DFT results

[DFT (r2SCAN)] Ga2Pd3Ca2 (C2/m): modulus of rigidity = 29.2 GPa, Young's modulus E = 77.3 GPa, Poisson ratio = 0.32, mass density = 6.55 g cm⁻³, K = 71.2 GPa, A^U = 0.98
[r2SCAN+rVV10] ZnMg3Se4 (P-43m): mass-specific heat capacity at room temperature = 0.408 J/g·K
[r2SCAN+rVV10] K2CrP2S7 (C2/m): magnitude of the Cr quadrupole coupling constant = 11.1 MHz, highest Cr NQR frequency = 5.57 MHz
[DFT (r2SCAN)] Pt5CoSb (P4/mmm): Co 3d contribution to N(EF) in states per eV per Co atom = 0.45, Pt 5d contribution to N(EF) in states per eV per Pt atom = 0.41, Sb 5s contribution to N(EF) in states per eV per Sb atom = 0.036, Sb 5p contribution to N(EF) in states per eV per Sb atom = 0.25
[HSE06 + SOC] Bi2SeS2 (R-3m), p-type conduction: largest ratio of power factor to scattering time at room temperature = 28 ×10¹⁰ W/(m K² s), largest ratio of power factor to scattering time at 600 K = 61 ×10¹⁰ W/(m K² s), largest ratio of power factor to scattering time at 900 K = 94 ×10¹⁰ W/(m K² s)
[DFT (r2SCAN)] MoWNb (I4mm): modulus of rigidity = 113 GPa, Young's modulus E = 296 GPa, Poisson ratio = 0.31, mass density = 12.6 g cm⁻³, K = 254 GPa, A^U = 0.19
[DFT (r2SCAN)] W3B (Cmcm): W 5d contribution to N(EF) in states per eV per W atom = 0.59, B 2p contribution to N(EF) in states per eV per B atom = 0.067
[hybrid DFT (HSE06)] RbCO2N4 (C2/c): calculated Eg (direct) = 2.48 eV, calculated band gap including spin-orbit coupling = 2.48 eV